Computed values

| crystal | symmetry | theory | cell volume V [Å³] | number of formula units Z |
|---|---|---|---|---|
| rock-salt tantalum carbide | Fm-3m, no. 225 | MS2 | 88.00 | 4 |